- La3AgZn3 (space group Imm2): DFT-r2SCAN E above hull 34 meV atom⁻¹, atomization energy per atom 3.03 eV/atom, DOS at the Fermi level 0.90 per eV per atom, γ_band 14.91 mJ/(mol K²), calculated density 6.73 g/cm³